First-principles data

Task: estimate the r2SCAN+rVV10 result for ε-GaSe(0001)/m-LaVO₄(010), coincidence cell 2.
Answer: work of interfacial separation 0.277 J/m^2, shortest interatomic distance across the interface 3.01 Å and interfacial dipole -0.168 eV

Q: What does r2SCAN+rVV10 give for hexagonal NdGa₂(101̄2)/rhombohedral AlF₃(112̄0) (remark: this method failed a lab check: work of separation)?
A: The work of interfacial separation is 0.72 J/m^2.

Task: estimate the r2SCAN+rVV10 result for the In(101)/Ti-terminated Ti₂SnC(0001) (211 MAX structure) interface.
Answer: work of separation (WoS) 3.13 J/m^2, work of adhesion (capped at twice the metal surface energy) 1.03 J/m^2, Young's contact angle 0 degrees and separation between the metal and substrate slabs 2.36 Å

Q: What does r2SCAN+rVV10 give for hexagonal Sr(101̄1)/cubic TiPtGe(100) (remark: this method failed a lab check: work of separation)?
A: The work of interfacial separation is 2.11 J/m^2.

Task: estimate the r2SCAN+rVV10 result for Fm-3m MnO(100) on I-4 ZnGa2Te4(100).
Answer: work of interfacial separation 0.38 J/m^2, shortest interatomic distance across the interface 2.81 Å and interfacial dipole -1.67 eV

Q: What does r2SCAN+rVV10 give for tetragonal MnIr(110)/TiSi₂(021) [Cmcm]?
A: The work of interfacial separation is 4.47 J/m^2, the shortest interatomic distance across the interface is 2.26 Å and the contact potential is -0.01 eV.

Task: estimate the r2SCAN+rVV10 result for face-centered cubic Rh(100)/rhombohedral RbNdO₂(101̄4) (remark: this method failed a lab check: work of separation).
Answer: work of interfacial separation 1.24 J/m^2

Q: What does r2SCAN+rVV10 give for the Cr(110)/NiSi(111) (MnP structure) interface (remark: this method failed its lab check)?
A: The work of separation (WoS) is 3.94 J/m^2, the work of adhesion (capped at twice the metal surface energy) is 3.94 J/m^2 and the Young's contact angle is 75 degrees.

Q: What does r2SCAN+rVV10 give for MAX-phase V₂GaC(0001)/cubic LuS(100)?
A: The work of interfacial separation is 2.49 J/m^2, the shortest interatomic distance across the interface is 2.44 Å and the contact potential is 2.43 eV.

Task: estimate the r2SCAN+rVV10 result for rhombohedral BiI₃(0001)/rhombohedral Bi₂Te₃(0001).
Answer: work of interfacial separation 0.236 J/m^2, shortest interatomic distance across the interface 4.06 Å and interfacial dipole -0.0506 eV

Task: estimate the r2SCAN+rVV10 result for hexagonal NiAs(101̄0)/rhombohedral CuRhO₂(011̄2) (remark: this method failed a lab check: work of separation).
Answer: work of interfacial separation 1.27 J/m^2

Task: estimate the r2SCAN+rVV10 result for P42/mnm ZnF2(100) on P-3m1 HfSe2(0001).
Answer: work of interfacial separation 0.244 J/m^2, shortest interatomic distance across the interface 3.06 Å and interfacial dipole 0.282 eV

Task: estimate the r2SCAN+rVV10 result for Fm-3m Pt(111) on R-3c Al2O3(11-23), fit 2 (remark: this method failed a lab check: work of separation).
Answer: work of interfacial separation 1.70 J/m^2

Task: estimate the r2SCAN+rVV10 result for tetragonal SrO₂(001)/rhombohedral GeTe(112̄0).
Answer: work of interfacial separation 0.35 J/m^2, shortest interatomic distance across the interface 2.86 Å and interfacial dipole -0.40 eV

Q: What does r2SCAN+rVV10 give for trigonal La₂O₃(0001)/orthorhombic perovskite BaTiO₃(100)?
A: The work of interfacial separation is 1.65 J/m^2, the shortest interatomic distance across the interface is 1.91 Å and the interfacial dipole is -1.40 eV.

Task: estimate the r2SCAN+rVV10 result for trigonal MgBe₂N₂(0001)/monoclinic InGa₃N₄(010) [wurtzite (11-20)].
Answer: work of interfacial separation 1.77 J/m^2, shortest interatomic distance across the interface 1.65 Å and interfacial dipole -0.74 eV

Task: estimate the r2SCAN+rVV10 result for tetragonal Nb₃B₂(100)/orthorhombic WP₂(010).
Answer: work of interfacial separation 3.86 J/m^2, shortest interatomic distance across the interface 1.95 Å and contact potential -1.56 eV

Task: estimate the r2SCAN+rVV10 result for F-43m ErAuSn(110) on F-43m GaAs(110).
Answer: work of interfacial separation 1.43 J/m^2, shortest interatomic distance across the interface 2.58 Å and interfacial dipole -0.428 eV

Task: estimate the r2SCAN+rVV10 result for cubic KCl(100)/hexagonal MoTe₂(0001).
Answer: work of interfacial separation 0.232 J/m^2, shortest interatomic distance across the interface 3.80 Å and interfacial dipole -0.236 eV

Q: What does r2SCAN+rVV10 give for columbite-type CaNb₂O₆(010)/monoclinic Lu₂WO₆(101)?
A: The work of interfacial separation is 2.47 J/m^2, the shortest interatomic distance across the interface is 1.98 Å and the interfacial dipole is -0.385 eV.

Q: What does r2SCAN+rVV10 give for the Pb(111)/TaN-terminated Ta₂N(112̄1) (ε-Fe2N structure) interface?
A: The work of separation (WoS) is 1.88 J/m^2, the work of adhesion (capped at twice the metal surface energy) is 0.931 J/m^2, the Young's contact angle is 0 degrees and the separation between the metal and substrate slabs is 2.40 Å.

Q: What does r2SCAN+rVV10 give for monoclinic V₂O₅(001)/cubic Cs₂SnCl₆(111)?
A: The work of interfacial separation is 0.177 J/m^2, the shortest interatomic distance across the interface is 3.21 Å and the interfacial dipole is 0.390 eV.

Q: What does r2SCAN+rVV10 give for Pm-3m ScAl3(100) on P4/mmm Sr2Nb5O9(001)?
A: The work of interfacial separation is 1.85 J/m^2, the shortest interatomic distance across the interface is 2.10 Å and the contact potential is 2.32 eV.

Q: What does r2SCAN+rVV10 give for R-3m TlBiS2(10-14) on F-43m YNiSb(110)?
A: The work of interfacial separation is 1.46 J/m^2, the shortest interatomic distance across the interface is 2.31 Å and the interfacial dipole is 0.0886 eV.

Task: estimate the r2SCAN+rVV10 result for orthorhombic Bi₂S₃(100)/orthorhombic Sb₂Se₃(100).
Answer: work of interfacial separation 0.481 J/m^2, shortest interatomic distance across the interface 3.41 Å and interfacial dipole 0.151 eV

Q: What does r2SCAN+rVV10 give for HfO₂(010) [Pbca]/B2 TlCl(110)?
A: The work of interfacial separation is 1.03 J/m^2 and the shortest interatomic distance across the interface is 2.33 Å.

Task: estimate the r2SCAN+rVV10 result for R-3m Bi2Se3(0001) on Cmce LaOS(110).
Answer: work of interfacial separation 0.37 J/m^2, shortest interatomic distance across the interface 3.14 Å and interfacial dipole 0.92 eV

Task: estimate the r2SCAN+rVV10 result for the Ca(001)/TaN(001) (rock salt structure) interface (remark: this method failed its lab check).
Answer: work of separation (WoS) 1.43 J/m^2, work of adhesion (capped at twice the metal surface energy) 1.10 J/m^2 and Young's contact angle 0 degrees

Q: What does r2SCAN+rVV10 give for β-Ta₂N(101̄0)/cubic HfN(100)?
A: The work of interfacial separation is 3.09 J/m^2, the shortest interatomic distance across the interface is 2.20 Å and the contact potential is 2.06 eV.

Task: estimate the r2SCAN+rVV10 result for hcp Er(101̄1)/tetragonal CdSiAs₂(110) (remark: this method failed a lab check: work of separation).
Answer: work of interfacial separation 2.90 J/m^2

Task: estimate the r2SCAN+rVV10 result for rhombohedral SrCN₂(011̄2)/NaCl-type NaI(110).
Answer: work of interfacial separation 0.449 J/m^2, shortest interatomic distance across the interface 2.47 Å and interfacial dipole -0.772 eV

Q: What does r2SCAN+rVV10 give for P2/c ScNbO4(010) on P63/mmc BaNiO3(11-20)?
A: The work of interfacial separation is 1.39 J/m^2, the shortest interatomic distance across the interface is 2.17 Å and the interfacial dipole is 1.12 eV.